First-principles data

BiSc2P in R-3m, No. 166 / r2SCAN / interband ε2 (0.5 eV) 16 / interband ε2 (0.75 eV) 12 / interband ε2 (1 eV) 13 / interband ε2 (1.25 eV) 12 / interband ε2 (1.5 eV) 11 / interband ε2 (2 eV) 13
RuMoNb2 in P4/mmm, No. 123, 99Ru nuclear gamma resonance (NGR) spectrum / r2SCAN / isomer shift against Ru metal (Ru) 0.06 mm/s / quadrupole coupling (Ru) 0.57 mm/s / field gradient Vzz (Ru) 7.37 ×10²¹ V/m² / field gradient's asymmetry (Ru) 0.00
ordered Hf0.75Ti0.25N in R-3m, No. 166 / r2SCAN / phonon-limited resistivity at 300 K along the best direction in r2SCAN 22.13 μΩ cm / ratio of the highest to the lowest resistivity by direction in r2SCAN 1.14 / phonon-limited resistivity at 77 K by Ziman's formula in r2SCAN 2.86 μΩ cm / rise of the phonon-limited resistivity with temperature at 300 K in r2SCAN 0.406 % per K / Drude lifetime of the electrons at 300 K in r2SCAN 4.3 fs / plasma energy in r2SCAN 7.04 eV
V2ZrCaO8 in I-4m2, No. 119, holes / r2SCAN+SOC / highest power factor over relaxation time (300 K) 13 ×10¹⁰ W/(m K² s) / highest power factor over relaxation time (600 K) 31 ×10¹⁰ W/(m K² s) / highest power factor over relaxation time (900 K) 41 ×10¹⁰ W/(m K² s)
MgAgF4 in P2_1/c, No. 14 / HSE06 / electronic permittivity 2.57 / refractive index 1.60 / birefringence 0.101 / reflectance below the gap 0.053 / electronic polarisability 6.14 Å³ per formula unit
InGa3Al in C2/m / r2SCAN / mean Bader basin volume (In) 24.5 Å³ / mean Bader basin volume (Ga) 20.7 Å³ / mean Bader basin volume (Al) 14.3 Å³
Cs2Al2O(PO4)2 in P-1, (1-11) surface, ending in O over O and AlO / r2SCAN / calculated gap at face 5.32 eV
In2Au4CaBa in R-3m, No. 166 / r2SCAN / resistivity times mean free path along worst axis 34.6 ×10⁻¹⁶ Ω m²
Na2CrAsO7C in P2_1/m, No. 11 / r2SCAN+U / mean Bader charge (Na) 0.90 e / mean Bader charge (Cr) 1.91 e / mean Bader charge (C) 2.37 e / mean Bader charge (As) 2.85 e / mean Bader charge (O) -1.28 e
Ca2Sn3O8 in R-3m / r2SCAN / density 5.18 g/cm³ / energy above competing phases 27 meV/atom / cohesive energy 5.15 eV/atom
InNb3Ta2 in P4/mmm, No. 123 / r2SCAN / elastic constant (C11) 241 GPa / elastic constant (C12) 137 GPa / elastic constant (C13) 131 GPa / elastic constant (C33) 227 GPa / elastic constant (C44) 50.7 GPa / elastic constant (C66) 75.2 GPa
IrScLi2O6 in P2_1/c, No. 14 / r2SCAN / calculated band gap with spin-orbit coupling 0.00 eV
UBi2CaO8 in Cmmm, No. 65 / HSE06 / calculated band gap with spin-orbit coupling 0.00 eV
Al7Mn3Sc3Si5 in P6_3/mmc, No. 194 / r2SCAN / mean Bader charge (Sc) 1.48 e / mean Bader charge (Mn) -1.24 e / mean Bader charge (Al) 0.75 e / mean Bader charge (Si) -1.19 e
alpha-Al2O3 in R-3c, N on O's site next to Y on Al's site / HSE06 (remark: the host may rearrange around N_O–Y_Al(+3)) / net spin moment (charge +3) 0 μB
HgP2 in P6_3/mmc, No. 194, holes / r2SCAN+SOC (remark: The undoped crystal's own electrons and holes change the coefficient by 10 μV/K or more up to 10¹⁹ per cm³ at 600 K and up to 10²⁰ at 900 K, and the second set's often at heavier doping and lower temperature too. Those values, of which some even have their sign reversed, hang on the gap, and on giving electrons and holes the same relaxation time. r2SCAN usually makes a gap too narrow. HSE06 gives these bands a gap of 0.27 eV) / highest power factor over relaxation time (300 K) 61 ×10¹⁰ W/(m K² s) / highest power factor over relaxation time (600 K) 140 ×10¹⁰ W/(m K² s) / highest power factor over relaxation time (900 K) 210 ×10¹⁰ W/(m K² s)
Cr4Ga2O9 in P-3c1, No. 165 / r2SCAN+U / electrons per atom (filled shells, Ga 4s) 0.5 / band centre from the valence band top (filled shells, Ga 4s) -6.65 eV / electrons per atom (filled shells, Ga 4p) 0.7 / band centre from the valence band top (filled shells, Ga 4p) -4.96 eV / electrons per atom (filled shells, Cr 3d) 4.1 / band centre from the valence band top (filled shells, Cr 3d) -2.37 eV
Ta3RuNi4Te4 in P2/m, No. 10 / r2SCAN+rVV10 / density 10.06 g/cm³ / cohesive energy 5.47 eV/atom / states at Fermi level 0.417 per eV per atom
Rb2NaUSe4 in P2/m / r2SCAN+rVV10 / electron mass (along b) 3.4 m_e
NbCuK2Se4 in Fddd, No. 70 / ensemble Monte Carlo (on r2SCAN's valleys corrected by HSE06) / electron mobility along the field by Monte Carlo 10 cm²/(V s) / mean energy of electrons at 100 kV/cm 0.047 eV / mean velocity of electrons over their first 50 nm at 100 kV/cm 0.09 10⁷ cm/s / drift velocity of electrons at 100 kV/cm 0.09 10⁷ cm/s
V2CrRb3O8 in P-3m1, No. 164 / r2SCAN+U / hole mass (in the ab plane) 2.7 m_e
CoCuYBaO5 in P4mm, No. 99, T = 600 K / r2SCAN+U / lattice thermal conductivity within one 100 nm grain (a) 2.8 W/(m K) / lattice thermal conductivity within one 100 nm grain (b) 2.8 W/(m K) / lattice thermal conductivity within one 100 nm grain (c) 1.1 W/(m K)
LaMgSi in I4/mmm / r2SCAN / permittivity at 633 nm (ε1) 8.2 / permittivity at 633 nm (ε2) 17
MnHgLi2Br6 in R3, No. 146 / r2SCAN+U+rVV10 / net magnetic moment 0.00 μB per atom